Crystal & Symmetry & System & observed & Method & Remark & Result \\
\hline
Cs$_{2}$OsO$_{3}$ & P6$_{3}$/mmc & - & - & r2SCAN+rVV10 & - & E$_{f}$ -1.44 eV atom⁻¹ \\
Mn$_{2}$VGe & Fm$\bar{3}$m & - & - & r2SCAN meta-GGA & - & unscreened Drude plasma energy 2.78 eV; energy of the lowest-lying plasmon 17.75 eV; percentage of solar radiation absorbed by an opaque slab 48 %; visible light transmission (VLT) through a 10 nm film 19 %; interband ε$_{2}$ averaged over 800–2500 nm 18 \\
Bi3ScSe6 & P21/m & holes & - & r2SCAN with spin–orbit coupling & The undoped crystal's own electrons and holes change the coefficient by 10 μV/K or more up to 10¹⁹ per cm³ at 600 K and up to 10²⁰ at 900 K, and the second set's often at heavier doping and lower temperature too. Those values, of which some even have their sign reversed, hang on the gap, and on giving electrons and holes the same relaxation time. r2SCAN usually makes a gap too narrow. HSE06 gives these bands a gap of 0.56 eV & Seebeck coefficient at 600 K and a carrier concentration of 1e+18 cm⁻³ -47 μV K⁻¹; Seebeck coefficient at 600 K and a carrier concentration of 1e+19 cm⁻³ 305 μV K⁻¹; Seebeck coefficient at 600 K and a carrier concentration of 1e+20 cm⁻³ 186 μV K⁻¹; Seebeck coefficient at 600 K and a carrier concentration of 1e+21 cm⁻³ 67 μV K⁻¹ \\
W & Im$\bar{3}$m & - & - & r2SCAN meta-GGA & - & phonon free energy F$_{ph}$(50 K) 30 meV atom⁻¹; phonon free energy F$_{ph}$(100 K) 27 meV atom⁻¹; phonon free energy F$_{ph}$(200 K) 10 meV atom⁻¹; phonon free energy F$_{ph}$(298 K) -19 meV atom⁻¹; phonon free energy F$_{ph}$(600 K) -149 meV atom⁻¹; phonon free energy F$_{ph}$(1000 K) -382 meV atom⁻¹ \\
LiFe2IO6 & R3 & - & - & r2SCAN+rVV10 & - & magnetization M 0.00 μB/atom \\
As$_{19}$Si$_{18}$Sb$_{5}$Se$_{58}$ glass & - & - & - & r2SCAN+rVV10 & a learned potential made the glass & ion-clamped dielectric constant 6.07; static relative permittivity 8.88 \\
Sc2MnRu2Sn & P-3m1 & - & - & r2SCAN+rVV10 & - & E$_{f}$ -0.51 eV atom⁻¹ \\
In4NP2As & Cm & (010) surface, 6.0 Å film & - & r2SCAN meta-GGA & - & surface energy 0.69 J/m^2 \\
CsCo$_{2}$PuCl$_{8}$ & R32 & - & - & HSE06 hybrid DFT & - & computed lowest direct bandgap 3.36 eV \\
CrB/AlN (000$\bar{1}$) contact & - & - & - & r2SCAN meta-GGA & - & interfacial energy γ 3.60 J/m^2 \\
Ba2IrAgN & P4/mmm & - & - & r2SCAN+rVV10 & - & minimum iridium–nitrogen bond distance d$_{min}$ 1.88 Å; minimum barium–nitrogen bond distance d$_{min}$ 2.88 Å; minimum barium–silver bond distance d$_{min}$ 3.44 Å \\
rhodonite (MnSiO3) & P-1 & - & Curie-Weiss temperature = -45 K (triclinic) & r2SCAN+U & - & paramagnetic Curie–Weiss temperature -29 K \\